orthorhombic AgCuTi₄ in Cmmm, orthorhombic by HISS+SOC → cell volume V (12 atoms) 193.8 Å³
cubic AlNb₆Te in Pm3̄, cubic by r2SCAN → unit cell volume 143.0 Å³, number of atoms in the cell 8
half-Heusler AuMgSn by PET-MAD-S 1.6 (machine-learned potential) → unit-cell volume 267.4 Å³, number of atoms in the cell 12, volume per atom 22.29 Å³
trigonal Al₃N₂Sb in P3m1, trigonal by PBE → cell volume V 93.95 Å³, number of atoms in the cell 6, volume per atom 15.66 Å³
monoclinic CaLiZn in C2/m, monoclinic by r2SCAN → unit cell volume (12 atoms) 279.8 Å³, volume per atom 23.32 Å³
IrPTe in R3 by HSE06 → volume of the conventional unit cell (hexagonal axes) 659.2 Å³, number of atoms in the cell 36
tetragonal cesium hexabromobismuthate(III) in I4/m, tetragonal by r2SCAN+rVV10 → conventional cell volume 878.8 Å³, number of atoms in the cell 20
TaPd in P4/nmm by HISS → volume of the unit cell 64.98 Å³, number of atoms in the cell 4
TiCr2Pt9 in P4/mmm by r2SCAN → cell volume V (12 atoms) 178.8 Å³
orthorhombic CuHfIn in Immm, orthorhombic by PBEsol → unit cell volume (12 atoms) 214.4 Å³, volume per atom 17.86 Å³
trigonal Fe₆MoTi₂ in P3̄m1, trigonal by r2SCAN → cell volume V 115.8 Å³, number of formula units Z 1
monoclinic BiRh₂SbZr₂ in Pm, monoclinic by r2SCAN → cell volume V 512.4 Å³, number of formula units Z 4
tetragonal C₂Co₄CuFeSc₂ in I4/mmm, tetragonal by AM05 → unit cell volume 217.2 Å³, number of atoms in the cell 20, volume per atom 10.86 Å³
zinc-blende SnC in F-43m by PBE → conventional cell volume (8 atoms) 131.7 Å³
cubic GeLi₂Pt in F4̄3m, cubic by r2SCAN → volume of the conventional unit cell 215.8 Å³, number of formula units Z 4
infinite-layer CaCuO₂ by r2SCAN+rVV10 → conventional cell volume 45.96 Å³, number of formula units Z 1, volume per atom 11.49 Å³